At the HSEsol+SOC level, Ba2Pt3AuSn4 (P-4m2) shows a D(E) averaged from about 0.2 eV below to about 0.2 eV above E$_F$ of 0.391 states/eV per atom. According to PET-MAD-S 1.6+D3(BJ) (machine-learned potential), Na2MgGeS4 (I-42m) has a second-order elastic constant C$_{44}$ of 10.83 GPa, a Hill-averaged Poisson ratio of 0.300, a longitudinal sound velocity v$_l$ (polycrystalline) of 4.590 km s⁻¹, a transverse wave speed c$_T$ in a polycrystalline solid of 2.454 km s⁻¹ and a Debye temperature from elastic constants of 300.9 K. At the r²SCAN level, YbAgGa$_2$ (Pnma) shows a volume-normalized absorption cross section of a small nanosphere in water (400–700 nm) of 11 μm²/μm³ and a volume-normalized absorption cross section of a small nanosphere in water (700–1350 nm) of 5.0 μm²/μm³. At the r²SCAN level, CuAlF$_6$ (R$\bar{3}$) shows a bulk elastic modulus of 56 GPa. According to r²SCAN, FrAlH4 (I41/amd) has a volume of 20 Å3/atom. According to HSE, the C-vacancy pair (CSi–VSi) in quartz (silicon dioxide) (P3$_2$21) (remark: C_Si–v_Si(-2) has rearranged away from the named sites; the host may rearrange around C_Si–v_Si(-2); C_Si–v_Si(-2) may not be converged; C_Si–v_Si can rearrange into a lower defect; the host may rearrange around v_Si(-2)) has a pair binding energy (energy released on pairing) for C$_{Si}$ (q = 0) + V$_{Si}$ (q = -2) -> (C$_{Si}$–V$_{Si}$) (q = -2) of 1.24 eV. According to r²SCAN+U, CrP2O6 (C2/c) has a VB1–VB2 splitting in the spin channel of the VBM of 0.00 eV. According to PET-OMat-S (machine-learned potential), L12 TiCo$_3$ (Pm$\bar{3}$m) (under biaxial strain of +1.2% in the (110) plane) has an energy difference ΔE with respect to the unstrained lattice of 3.549 meV atom⁻¹ and an average in-plane normal stress (+ tensile, − compressive) of 4.068 GPa.